{"formula": "antiperovskite Sr₃SbN", "case": "temperature: 300, bands: hse06, carriers: holes, doping: 19", "xc": "perturbation theory (r2SCAN)", "optical dielectric constant (AMSET input)": 8.2}
{"formula": "trigonal LiRhSeS", "sg": "P3̄m1", "case": "temperature: 300, bands: hse06, carriers: holes, doping: 19", "xc": "perturbation theory (r2SCAN)", "optical dielectric constant (AMSET input)": 13.3}